Computed values

* Na2MoTcO6 (Fm-3m, no. 225): r²SCAN+U largest atomic moment 1.11 μB, magnetisation 0.00 T, size of the spin polarisation at Fermi level 0.00 %, lead of parallel spins over the best other order -189 meV per magnetic atom
* LiTi3O6 (Cm, no. 8): r²SCAN (remark: the magnetic order is undecided) largest atomic moment 0.29 μB, magnetisation 0.11 T, size of the spin polarisation at Fermi level 100 %, lead of parallel spins over the best other order 1 meV per magnetic atom
* CuNbO4 (P21/m): r²SCAN largest atomic moment 0.86 μB, magnetisation 0.31 T
* GeMo2N4 (Pc): r²SCAN largest atomic moment 0.92 μB, magnetisation 0.00 T, size of the spin polarisation at Fermi level 0.00 %, lead of parallel spins over the best other order -175 meV per magnetic atom
* In3VO6 (R-3, no. 148): r²SCAN (remark: the magnetic order is undecided) largest atomic moment 1.53 μB, magnetisation 0.00 T, lead of parallel spins over the best other order 0.0 meV per magnetic atom
* LaMnFeCrN4 (P3_2, no. 145): r²SCAN largest atomic moment 3.53 μB, magnetisation 0.23 T, size of the spin polarisation at Fermi level 100 %, lead of parallel spins over the best other order -181 meV per magnetic atom
* MgCo3Ge2 (P6/mmm, no. 191): r²SCAN largest atomic moment 1.13 μB, magnetisation 0.00 T, size of the spin polarisation at Fermi level 0.00 %, lead of parallel spins over the best other order -29 meV per magnetic atom
* FeCo8 (I4/mmm): r²SCAN largest atomic moment 2.95 μB, magnetisation 2.07 T, size of the spin polarisation at Fermi level 60 %, lead of parallel spins over the best other order 175 meV per magnetic atom
* Ba4Ni2ScRuO12 (R3m, no. 160): r²SCAN+U largest atomic moment 1.44 μB, magnetisation 0.00 T, lead of parallel spins over the best other order -12 meV per magnetic atom
* VO2 (I4/m): r²SCAN+U largest atomic moment 0.80 μB, magnetisation 0.32 T, lead of parallel spins over the best other order 8 meV per magnetic atom
* Sr2AgCu2V3O12 (I4_1/a, no. 88): r²SCAN+U (remark: the magnetic order is undecided) largest atomic moment 0.73 μB, magnetisation 0.00 T, lead of parallel spins over the best other order 0.0 meV per magnetic atom
* Ni2PtO4 (Pbam, no. 55): r²SCAN+U largest atomic moment 1.66 μB, magnetisation 0.00 T, lead of parallel spins over the best other order -36 meV per magnetic atom
* Ti5O8 (P1, no. 1): r²SCAN+U largest atomic moment 0.69 μB, magnetisation 0.00 T, lead of parallel spins over the best other order -17 meV per magnetic atom
* Ti2W5Fe6 (R-3m, no. 166): LDA (remark: the magnetic order is undecided) largest atomic moment 0.55 μB, magnetisation 0.00 T, size of the spin polarisation at Fermi level 0.00 %, lead of parallel spins over the best other order -3 meV per magnetic atom
* Na4RuP4H2 (P4/mnc, no. 128): r²SCAN (remark: the magnetic order is undecided) largest atomic moment 0.17 μB, magnetisation 0.09 T, size of the spin polarisation at Fermi level 33 %
* Sr16Ni15IrO48 (Cm): r²SCANh (remark: the magnetic order is undecided) largest atomic moment 0.52 μB, magnetisation 0.01 T
* CuAuF5 (P-1, no. 2): r²SCAN largest atomic moment 0.75 μB, magnetisation 0.00 T, lead of parallel spins over the best other order -88 meV per magnetic atom
* MgMn2Fe4Sn6 (Cmmm, no. 65): r²SCAN largest atomic moment 3.44 μB, magnetisation 0.00 T, size of the spin polarisation at Fermi level 0.00 %, lead of parallel spins over the best other order -7.2 meV per magnetic atom
* EuSnI4 (P2_1, no. 4): r²SCAN (remark: the magnetic order is undecided) largest atomic moment 6.93 μB, magnetisation 0.32 T, lead of parallel spins over the best other order 0.0 meV per magnetic atom
* In2CrO3 (P-3, no. 147): r²SCAN+U (remark: the magnetic order is undecided) largest atomic moment 2.48 μB, magnetisation 0.41 T, size of the spin polarisation at Fermi level 7 %, lead of parallel spins over the best other order 0.0 meV per magnetic atom
* Ta6V3O11 (P-3m1, no. 164): r²SCAN+U largest atomic moment 2.18 μB, magnetisation 0.00 T, lead of parallel spins over the best other order -143 meV per magnetic atom
* RbBa7Ru16O48 (P-31m): r²SCAN largest atomic moment 1.35 μB, magnetisation 0.00 T, size of the spin polarisation at Fermi level 0.00 %
* Ti2IrAg2 (I4/mmm, no. 139): r²SCAN largest atomic moment 0.59 μB, magnetisation 0.00 T, size of the spin polarisation at Fermi level 0.00 %, lead of parallel spins over the best other order -20 meV per magnetic atom
* RaTi2Sb2 (I4/mmm, no. 139): r²SCAN largest atomic moment 1.35 μB, magnetisation 0.00 T, size of the spin polarisation at Fermi level 0.00 %, lead of parallel spins over the best other order -36 meV per magnetic atom
* Li11Mn13O32 (C2/m, no. 12): r²SCAN+U (remark: the magnetic order is undecided) largest atomic moment 2.66 μB, magnetisation 0.83 T, size of the spin polarisation at Fermi level 100 %, lead of parallel spins over the best other order 4 meV per magnetic atom
* Cu3Si4O10(OH)2·H2O (P1): r²SCAN+U+rVV10 (remark: the magnetic order is undecided) largest atomic moment 0.76 μB, magnetisation 0.05 T, lead of parallel spins over the best other order -3 meV per magnetic atom
* Hf6Ti20FeC27 (Fm-3m): r²SCAN largest atomic moment 2.29 μB, magnetisation 0.05 T, size of the spin polarisation at Fermi level 19 %, lead of parallel spins over the best other order 10 meV per magnetic atom
* ThFe2As2 (I4/mmm, no. 139): r²SCAN largest atomic moment 2.98 μB, magnetisation 0.00 T, size of the spin polarisation at Fermi level 0.00 %, lead of parallel spins over the best other order -32 meV per magnetic atom
* Ga7Ta8ReF48 (P1): r²SCAN (remark: the magnetic order is undecided) largest atomic moment 2.23 μB, magnetisation 0.04 T, lead of parallel spins over the best other order 0.0 meV per magnetic atom
* Fe3H (P-4m2, no. 115): r²SCAN largest atomic moment 2.86 μB, magnetisation 2.42 T, size of the spin polarisation at Fermi level 34 %, lead of parallel spins over the best other order 102 meV per magnetic atom
* Ti5Mn4Ga (P4/mmm): GGA-PBEsol (remark: the magnetic order is undecided) largest atomic moment 0.77 μB, magnetisation 0.11 T, size of the spin polarisation at Fermi level 28 %, lead of parallel spins over the best other order 0.0 meV per magnetic atom
* LiAg24Ca7F48 (Cmm2, no. 35): r²SCAN (remark: the magnetic order is undecided) largest atomic moment 0.46 μB, magnetisation 0.01 T, lead of parallel spins over the best other order -4 meV per magnetic atom